According to PBEsol, FrFeF6 (R-3m) has a volume of the conventional unit cell (hexagonal axes, 24 atoms) of 433.7 Å³ and a volume per atom of 18.07 Å³. At the r2SCAN level, ScMn$_{4}$Ga$_{8}$ (I4/mmm) shows a volume of the conventional unit cell of 392.9 Å³, a number of formula units Z of 2 and a volume per atom of 15.11 Å³.